formula; space group; method; result
scandium chromium gallium germanide Sc3CrGa3Ge2; P-62m, No. 189; r2SCAN meta-GGA; "ΔE_hull 37 meV atom⁻¹; E_coh 4.14 eV/atom; D(EF) 0.29 per eV per atom; Sommerfeld constant without mass enhancement 6.21 mJ/(mol K²); crystal density 5.71 g/cc"
intermetallic FeCoSn4; I422, No. 97; r2SCAN meta-GGA; "ΔE_hull 213 meV atom⁻¹; E_coh 3.60 eV/atom; D(EF) 0.43 per eV per atom; Sommerfeld constant without mass enhancement 6.12 mJ/(mol K²); crystal density 8.58 g/cc; formation energy E_f calculated with spin–orbit coupling (SOC) 0.144 eV/atom"
CdAlSbTe; R3m, No. 160; PET-OMAD-S (machine-learned potential); entropy at 298.15 K 157.88 J/(mol K)
intermetallic Y2PdGa; Amm2, No. 38; r2SCAN meta-GGA; "ΔE_hull 46 meV atom⁻¹; E_coh 4.59 eV/atom; D(EF) 0.67 per eV per atom; Sommerfeld constant without mass enhancement 6.28 mJ/(mol K²); crystal density 6.37 g/cc"